Computed values

K<sub>3</sub>Mn(CO<sub>3</sub>)(PO<sub>4</sub>) in P2<sub>1</sub>/m; r²SCAN+U; energy above hull 0.0 meV/atom; density 2.90 g/cm³
Si2H2S3 in P-421c; r²SCAN+D4; net moment 0.00 μB per atom
SrMgCd<sub>2</sub>Zn<sub>2</sub> in P-3m1; hybrid DFT (HSE06) (remark: without LO-TO splitting); top optical phonon 181 cm⁻¹
Nb5WC2N4 in Imm2, Ta substituting for Nb (site 1 of 3), 1 in 10; DFT (PBEsol); density of states within about 0.4 eV of the Fermi level 0.314 states/eV per atom
RhPt<sub>4</sub> in R-3m; DFT (r2SCAN); states at the Fermi level per eV per atom of its element (Rh 4d) 1.38; states at the Fermi level per eV per atom of its element (Pt 5d) 1.16
KCdCl<sub>3</sub> in Pnma; r²SCAN+rVV10; field gradient Vzz (K) -0.60 ×10²¹ V/m²; field gradient's asymmetry (K) 0.49; quadrupole coupling size (K) 0.882 MHz; highest NQR line (K) 0.458 MHz; field gradient Vzz (Cd) -4.77 ×10²¹ V/m²; field gradient's asymmetry (Cd) 0.91
BaCo<sub>2</sub>(PO<sub>4</sub>)<sub>2</sub> in P-3; hybrid DFT (HSE06); electronic permittivity 2.60; refractive index 1.61; birefringence 0.004; reflectance below the gap 0.055; electronic polarisability 16.6 Å³ per formula unit
MnAmOTe2 in C2/m; DFT (r2SCAN); states at the Fermi level 0.71 per eV per atom
Ni<sub>2</sub>AuSi in P4/mmm, fixed Ni<sub>2</sub>AuGa cell; DFT (LDA) (remark: doubtful); net moment 0.00 μB per atom
SnTe<sub>2</sub> in Pa-3, biaxial ε<sub>∥</sub> = +3%, (111) plane; PET-OMat-S (machine-learned potential); energy relative to the unstrained cell 5.833 meV/atom; mean in-plane stress, positive in tension 0.851 GPa
LiGd<sub>2</sub>RuO<sub>6</sub> in P2<sub>1</sub>/c; hybrid DFT (HSE06) (remark: without scattering by spins); lattice thermal conductivity along a at 300 K by the Boltzmann equation in HSE06 2.80 W/(m K); lattice thermal conductivity along b at 300 K by the Boltzmann equation in HSE06 2.86 W/(m K); lattice thermal conductivity along c at 300 K by the Boltzmann equation in HSE06 2.89 W/(m K); mean lattice thermal conductivity with one isotope of each element at 300 K by the Boltzmann equation in HSE06 2.88 W/(m K); lattice thermal conductivity in its best direction at 300 K by the Boltzmann equation in HSE06 2.95 W/(m K)
AgZn<sub>3</sub>Ga in Cmcm; DFT (r2SCAN); nearest neighbours (Zn–Ga) 2.60 Å; nearest neighbours (Ag–Ga) 2.65 Å; nearest neighbours (Zn–Zn) 2.65 Å
La4YTe7 in Cm; r²SCAN+rVV10; states at Fermi level with spin-orbit coupling 0.17 per eV per atom
LaPd3 on c-BN(001); r²SCAN with HSE06 band edges (remark: this method failed its lab check); electron barrier 3.61 eV; hole barrier 2.18 eV
ScInSe<sub>2</sub> in R3m, p-type carriers; r²SCAN with spin–orbit coupling (remark: The undoped crystal's own electrons and holes change the coefficient by 10 μV/K or more up to 10¹⁹ per cm³ at 300 K, up to 10¹⁹ at 600 K and up to 10²⁰ at 900 K, and the second set's often at heavier doping and lower temperature too. Those values, of which some even have their sign reversed, hang on the gap, and on giving electrons and holes the same relaxation time. r2SCAN usually makes a gap too narrow. HSE06 gives these bands a gap of 0.36 eV); highest power factor over relaxation time (300 K) 2.4 ×10¹⁰ W/(m K² s); highest power factor over relaxation time (600 K) 5.8 ×10¹⁰ W/(m K² s); highest power factor over relaxation time (900 K) 9.8 ×10¹⁰ W/(m K² s)
delafossite CoPdO<sub>2</sub>; Meep, on r²SCAN; contrast of the mask's dense lines 97.3 %; mask's difference in best focus between two pitches 6.4 nm
TlTbSe<sub>2</sub> in R-3m; r²SCAN with spin–orbit coupling; undoped Seebeck coefficient (900 K) 373 μV/K
SrAu<sub>2</sub>Al in Pnma; DFT (r2SCAN); calculated band gap with spin-orbit coupling 0.00 eV
Ag2CoBr4 in I-42m; r²SCAN+U+rVV10; hole mass (in the ab plane) 3.0 m_e; hole mass (along c) 2.3 m_e
Sr<sub>4</sub>SbAsO in I4mm, Li incorporated on the Sr sublattice, on the 4b lattice site at 0, 0.5, 0.16; r²SCAN+rVV10 with HSE06 band edges (remark: further charges may be stable); zero phonon line (electron capture at charge 0) 1.59 eV; relaxation energy (electron capture at charge 0) 0.36 eV; mean phonon energy (electron capture at charge 0) 25 meV; lower bound on the Huang Rhys factor (electron capture at charge 0) 14.4; classical barrier to nonradiative capture (electron capture at charge 0) 1.03 eV; emission peak if radiative (electron capture at charge 0) 1.22 eV
Ba5Ag2Zn in I4/mcm; DFT (r2SCAN); bulk modulus 17 GPa
Bi<sub>3</sub>Se<sub>2</sub>S<sub>2</sub>Cl in C2/m; DFT (r2SCAN); r2SCAN gap without the coupling 0.65 eV
Cs2Na(CO3)2 in R-3m; hybrid DFT (HSE06); calculated gap of one spin 7.19 eV
Ba<sub>2</sub>LaBiO<sub>6</sub> in C2/m, H interstitial; r²SCAN with HSE06 band edges (remark: further charges may be stable); transition level above valence band (+1/-1) 2.85 eV; transition level below conduction band (+1/-1) 0.65 eV
V<sub>2</sub>FeGe in Ama2; DFT (r2SCAN); electrons per atom (filled shells, Ge 4p) 3.3; band centre from the Fermi level (filled shells, Ge 4p) -4.18 eV
Sc<sub>6</sub>AlSn in P4/mmm; DFT (r2SCAN); lattice constant a 4.467 Å; lattice constant c 8.942 Å
Au<sub>3</sub>GaSbBi in P2<sub>1</sub>/m; MACE-MPA-0 (machine-learned potential) (remark: without LO-TO splitting); top optical phonon 149 cm⁻¹
AgZnCdAlS4 in I-4; DFT (LDA); volume 20.5 Å³ per atom
monoclinic Lu<sub>2</sub>WO<sub>6</sub>(100)/hexagonal GaN(11-20); r²SCAN+rVV10 with HSE06 band edges; valence offset (film less substrate) -2.21 eV; conduction offset (film less substrate) -0.671 eV
monoclinic HfO<sub>2</sub>, Mg incorporated on the Hf sublattice adjacent to N incorporated on the O sublattice; PBE0 (remark: the host may rearrange around Mg_Hf–N_O(+5); Mg_Hf–N_O(+5) may not be converged; Mg_Hf–N_O(+3) has rearranged away from the named sites); transition level above valence band (+5/+3) 0.64 eV
C<sub>8</sub>H<sub>8</sub>I<sub>4</sub> in P2<sub>1</sub>/c, fixed C<sub>8</sub>H<sub>8</sub>Br<sub>4</sub> cell; r²SCAN+rVV10+SOC; hole mass (harmonic mean over directions) 0.974 m_e
Pt<sub>3</sub>Ni in P4/mmm, ε = +1.6% along [001], all other strain components zero; PBEsol+SOC; calculated band gap 0.00 eV